Simulation summary

With PBEsol, we obtain for Sr2WInO6 (space group Fm-3m) a unit cell volume of 536.6 Å³ and a number of formula units Z of 4.

Calculations on SrHfIr2Al (space group I-4m2) with PET-MAD-S 1.6 (machine-learned potential) yield a unit cell volume (Z = 2) of 209.4 Å³.